Computed values

According to r2SCAN, TiVGeC in P-6m2 has a unit cell volume of 99.92 Å³ and a number of formula units Z of 2. At the r2SCAN+rVV10 level, BeSO4 in P-43n shows a cell volume of 510.5 Å³, a number of atoms in the cell of 36 and a volume per atom of 14.18 Å³. At the PBEsol level, orthorhombic TiWSiGe in Pmm2 shows a unit cell volume (8 atoms) of 118.9 Å³. According to r2SCAN, tetragonal LaZr2Pd2 in I4/mmm has a unit cell volume (10 atoms) of 236.5 Å³ and a volume per atom of 23.65 Å³. According to r2SCAN, cubic Ti8Mo4Ni3Rh in Pm-3m has a unit-cell volume (16 atoms) of 233.3 Å³ and a volume per atom of 14.58 Å³. At the PBEsol level, CdGa2S4 in Fd-3m shows a volume of the unit cell of 1114 Å³ and a number of atoms in the cell of 56. According to PET-MAD-S 1.6 (machine-learned potential), triclinic V4Al5Ga in P-1 has a unit-cell volume of 144.2 Å³ and a number of formula units Z of 1. According to SevenNet-0 (machine-learned potential), rock-salt SrTe in Fm-3m has a volume of the conventional unit cell of 304.5 Å³, a number of atoms in the cell of 8 and a volume per atom of 38.06 Å³. According to r2SCAN, sinoite (Si2ON2) has a unit cell volume of 236.8 Å³, a number of formula units Z of 4 and a volume per atom of 11.84 Å³. At the SevenNet-l3i5 (machine-learned potential) level, hexagonal CrN2 in P-6m2 shows a unit cell volume of 23.54 Å³, a number of atoms in the cell of 3 and a volume per atom of 7.848 Å³. According to PET-OMAD-S (machine-learned potential), GaB2P3 in I-4m2 has a conventional cell volume (12 atoms) of 168.4 Å³. According to rev-vdW-DF2, triclinic La12Cu5Si3BSe12S16 in P1 has a unit cell volume (49 atoms) of 1129 Å³. At the r2SCAN level, alpha-GdC2 shows a unit-cell volume of 86.88 Å³ and a number of atoms in the cell of 6. At the r2SCAN+U level, tetragonal Cu2WO4 in I41/amd shows a unit cell volume of 370.2 Å³ and a number of formula units Z of 4. According to r2SCAN+SOC, cubic Sn3SiGe4 in P-43m has a conventional cell volume of 213.5 Å³ and a number of formula units Z of 1. At the PBEsol level, monoclinic La2ZnCd2Ga2 in Cm shows a conventional cell volume of 318.2 Å³ and a number of formula units Z of 2. According to SevenNet-l3i5 (machine-learned potential), trigonal InGaNAs in P3m1 has a cell volume (4 atoms) of 78.62 Å³. At the r2SCAN+rVV10 level, monoclinic HgZn5S4Te2 in Cm shows a conventional cell volume (Z = 2) of 554.1 Å³ and a volume per atom of 23.09 Å³. At the TM level, MgAu2Ga in P4/mmm shows a unit cell volume (Z = 1) of 66.52 Å³. According to r2SCAN, tetragonal Zr4PtIn2Ga in P4/mmm has a volume of the unit cell (Z = 1) of 161.3 Å³. According to PBEsol, trigonal Ga2AlN3 in P3m1 has a cell volume (6 atoms) of 68.50 Å³ and a volume per atom of 11.42 Å³. At the vdW-DF-cx level, ferroelectric Sn2P2S6 shows a unit cell volume (Z = 2) of 443.2 Å³. According to RPBE, rhombohedral Sb has a unit cell volume (hexagonal axes) of 200.0 Å³ and a number of atoms in the cell of 6. At the HSE06 level, monoclinic Hf2Zr4Pt3AuNi2Al6 in Cm shows a cell volume V of 615.6 Å³ and a number of formula units Z of 2. According to r2SCAN, rock salt CoO has a conventional cell volume of 75.68 Å³ and a number of formula units Z of 4. At the PBEsol level, rhombohedral GeSnPCl in R3m shows a cell volume (hexagonal axes, Z = 3) of 271.4 Å³. According to PET-OMat-S (machine-learned potential), orthorhombic LaAg4 in Cmcm has a volume of the conventional unit cell (20 atoms) of 465.7 Å³. At the MS-B86bl level, cubic Co7Ge in Fm-3m shows a unit cell volume of 357.9 Å³ and a number of formula units Z of 4. According to PBEsol, orthorhombic Fe2PtAu3Ir2 in Pmmm has a unit cell volume (8 atoms) of 118.6 Å³. According to PET-OMAD-S (machine-learned potential), rhombohedral KRhSe2 in R3m has a cell volume V (hexagonal axes, Z = 3) of 268.1 Å³. According to PET-OMat-S (machine-learned potential), CsCuO in Cmcm has a conventional cell volume (12 atoms) of 322.0 Å³. At the r2SCAN level, rhombohedral CdSnCl6 in R-3 shows a cell volume (hexagonal axes) of 599.4 Å³, a number of atoms in the cell of 24 and a volume per atom of 24.98 Å³.